According to r2SCAN+rVV10, 121Sb Mössbauer spectroscopy of Y4Sb2AsSe (P2/m, No. 10) has an average isomer shift relative to InSb of 1.60 mm/s.